A Cl vacancy defect in Tm4O4(BO3)Cl [P21/c] (at the allowed chemical potentials that minimize its formation energy) was studied in r2SCAN with HSE06 band edges (remark: further charges may be stable), where its ΔEf(q = +1) with the Fermi energy at the VBM equals -2.91 eV, its ΔEf(q = 0) with the Fermi energy at the VBM equals 1.86 eV and its ΔEf(q = -1) with the Fermi energy at the VBM equals 7.37 eV.
Within r2SCAN with HSE06 band edges, In substituting for Cd in CdZn3O4 [Pmn21] (at the allowed chemical potentials that minimize its formation energy) (remark: further charges may be stable) is found to have a ΔEf(q = +1) with the Fermi energy at the VBM of -1.92 eV and a ΔEf(q = 0) with the Fermi energy at the VBM of 0.04 eV.
A Se vacancy defect in La2SiO4Se [Pbcm] (at the allowed chemical potentials that minimize its formation energy) was studied in r2SCAN with HSE06 band edges (remark: further charges may be stable), where its ΔEf(q = +2) with the Fermi energy at the VBM equals -2.48 eV, its ΔEf(q = +1) with the Fermi energy at the VBM equals -0.59 eV and its ΔEf(q = 0) with the Fermi energy at the VBM equals 1.95 eV.
A H vacancy defect in C7H10N2 [P21/c] (4e site (0.4, 0.13, 0.51), in equilibrium with the decomposition products of the host) was studied in r2SCAN+rVV10 with HSE06 band edges (remark: further charges may be stable), where its ΔEf(q = +1) with the Fermi energy at the VBM equals 1.36 eV, its ΔEf(q = 0) with the Fermi energy at the VBM equals 1.33 eV and its ΔEf(q = -1) with the Fermi energy at the VBM equals 3.23 eV.